DFT results

MgNiTc2O6 in R3 by r²SCAN+U → calculated density 5.90 g/cm^3
CsLiPbS<sub>2</sub> in I-4m2, No. 119 by r2SCAN → calculated density 4.35 g/cm^3